Zn2ScNbO6 [R3]; r2SCAN; energy gain from the polar distortion 14.9 meV per atom; barrier height ΔE for switching the polarization from +P to −P 14.9 meV per atom
Nb2SrBaO7 [Cmc21]; r2SCAN, an upper bound; energy gain from the polar distortion 6.0 meV per atom; barrier height ΔE for switching the polarization from +P to −P 6.0 meV per atom
CuFe2InSe4 [I-42m]; r2SCAN; energy gain from the polar distortion 0.0 meV per atom; barrier height ΔE for switching the polarization from +P to −P 0.0 meV per atom
Pb2DyTaO6 [R3]; r2SCAN, an upper bound; energy gain from the polar distortion 10.3 meV per atom; barrier height ΔE for switching the polarization from +P to −P 10.3 meV per atom
CrInCu2S4 [Cm]; r2SCAN; energy gain from the polar distortion 33.5 meV per atom
Cs2HAsO4·2H2O [P21/c]; r2SCAN+rVV10, an upper bound; energy gain from the polar distortion 0.0 meV per atom; barrier height ΔE for switching the polarization from +P to −P 0.0 meV per atom
MoOCl4 [I4]; r2SCAN+D4; energy gain from the polar distortion 47.2 meV per atom; barrier height ΔE for switching the polarization from +P to −P 47.2 meV per atom
BiSeBr [Pmn21]; r2SCAN+D4; energy gain from the polar distortion 9.6 meV per atom; barrier height ΔE for switching the polarization from +P to −P 9.6 meV per atom
W2O3SBr4 [Cm]; r2SCAN+rVV10; energy gain from the polar distortion 49.1 meV per atom
FeRbCs2F6 [Fm-3m]; r2SCAN+U; energy gain from the polar distortion 0.0 meV per atom; barrier height ΔE for switching the polarization from +P to −P 0.0 meV per atom
HgRb6S4 [P63mc]; r2SCAN+rVV10, an upper bound; energy gain from the polar distortion 41.8 meV per atom; barrier height ΔE for switching the polarization from +P to −P 41.8 meV per atom
Sn2CaF6 [Cmc21]; r2SCAN+rVV10, an upper bound; energy gain from the polar distortion 28.9 meV per atom; barrier height ΔE for switching the polarization from +P to −P 28.9 meV per atom
rhombohedral Al4C3 [R-3m]; r2SCAN, an upper bound; energy gain from the polar distortion 0.0 meV per atom; barrier height ΔE for switching the polarization from +P to −P 0.0 meV per atom
K2SiO3 [Cmcm]; r2SCAN+rVV10, an upper bound; energy gain from the polar distortion 0.0 meV per atom; barrier height ΔE for switching the polarization from +P to −P 0.0 meV per atom
GaLiSi2O6 [C2]; r2SCAN, an upper bound; energy gain from the polar distortion 1.1 meV per atom; barrier height ΔE for switching the polarization from +P to −P 1.1 meV per atom